First-principles data

With PBEsol, we obtain for monoclinic PbSi$_{4}$O$_{9}$ (C2) an elastic Debye temperature θ$_{D}$ of 569.6 K.
With r2SCAN, we obtain for tetragonal Ta$_{3}$Nb$_{4}$Rh (P4/mmm) an orbital-resolved DOS at E$_{F}$ for Ta 5d (eV⁻¹ per Ta atom) of 0.85, an orbital-resolved DOS at E$_{F}$ for Nb 4d (eV⁻¹ per Nb atom) of 0.90 and an orbital-resolved DOS at E$_{F}$ for Rh 4d (eV⁻¹ per Rh atom) of 0.48.
With r2SCAN, we obtain for monoclinic La$_{6}$Te$_{4}$SO (C2/m) a formation energy from the elements of -2.04 eV per atom.
With rigid-ion Morse (force field), we obtain for BaSrZrTiO6 (F-43m) (+1.5% uniaxial strain along [001]) a cell volume per atom of 13.5 Å^3/atom.
Calculations on Rb3NpPu2Se6 (C2/m) with r2SCAN+rVV10 yield a number of electrons in occupied 4p states per Rb atom of 6.0, a Rb 4p-band center vs. VBM (occupied states) of -11.52 eV, a number of electrons in occupied 6d states per Np atom of 1.9, a number of electrons in occupied 5f states per Np atom of 4.2, a Np 5f-band center vs. VBM (occupied states) of -0.41 eV and a number of electrons in occupied 6d states per Pu atom of 2.0.
With r2SCAN+rVV10, we obtain for monoclinic NaBaPS$_{4}$ (P2$_{1}$/m) a convex hull distance ΔE$_{hull}$ of 30 meV atom⁻¹, an E$_{coh}$ per atom of 4.06 eV per atom and a calculated density of 2.88 g cm⁻³.
Calculations on trigonal BaY$_{6}$Si$_{3}$B$_{6}$O$_{24}$F$_{2}$ (P3m1) with HSE06 yield an ε$_{∞}$ of 3.09, a n of 1.76, a Δn of 0.034, a sub-bandgap reflectance of 0.075 and an α$_{e}$ of 45.0 Å³ per formula unit.
With r2SCAN, we obtain for Ni2Ge (Pnma) a number of electrons in occupied 3d states per Ni atom of 8.9, an occupied Ni 3d band center relative to the Fermi level of -2.24 eV, a number of electrons in occupied 4s states per Ge atom of 1.5, an occupied Ge 4s band center relative to the Fermi level of -10.16 eV, a number of electrons in occupied 4p states per Ge atom of 3.1 and an occupied Ge 4p band center relative to the Fermi level of -4.88 eV.